Calculations on rhombohedral HfSn2S6 (space group R-3) with HSE06+D3(BJ) yield a cell volume V (hexagonal axes, 27 atoms) of 590.4 Å³.